Computed values

spin-polarised G₀W₀@HSE06 (with PBEsol+U's spin-orbit coupling added) run on inverse trirutile V2WO6 finished: splitting of the conduction edge between the spins by G0W0 from HSE06 with spin-orbit coupling = 0.00 eV, band gap by G0W0 from HSE06 with spin-orbit coupling = 2.12 eV, margin from the conduction edge up to the lowest empty d level by G0W0 from HSE06 with spin-orbit coupling = 0.00 eV